First-principles data

Formula  Space group  Functional  Result
tetragonal Ni₂MnGa  #139  DFT (PBEsol)  volume of the unit cell (8 atoms) 92.75 Å³
tetragonal La₆AlSb  #123  DFT (r2SCAN)  volume of the unit cell (8 atoms) 249.9 Å³
monoclinic Au₂HfSe₃  #12  DFT (r2SCAN)  volume of the unit cell 575.8 Å³; number of atoms in the cell 24; volume per atom 23.99 Å³
rhombohedral HgZnSTe  #160  MACE-MPA-0 (machine-learned potential)  volume of the unit cell (hexagonal axes) 339.4 Å³; number of formula units Z 3